Computed values

Task: estimate the DFT (r2SCAN) result for the (100) surface of BaPt4Si4 (space group I4/m) (ending in half a plane of Ba over 2 Si).
Answer: γ_surf 1.1 J m-2

Task: estimate the r2SCAN+U result for BCoH2NaO9P2 (space group P21/c, monoclinic) (remark: without LO-TO splitting).
Answer: highest phonon wavenumber at q = 0 (without LO–TO splitting) 3592 1/cm

Q: What does DFT-PBEsol give for GaMg2O6Pt (space group R3, rhombohedral)?
A: The volume per atom is 10 Å³/atom.

Q: What does HSE06 + SOC give for positive charge carriers (holes) in cubic double perovskite GaO6SbSr2?
A: The thermoelectric power at 600 K and a carrier density of 1e+18 cm⁻³ is 791 uV/K, the thermoelectric power at 600 K and a carrier density of 1e+19 cm⁻³ is 593 uV/K, the thermoelectric power at 600 K and a carrier density of 1e+20 cm⁻³ is 395 uV/K and the thermoelectric power at 600 K and a carrier density of 1e+21 cm⁻³ is 202 uV/K.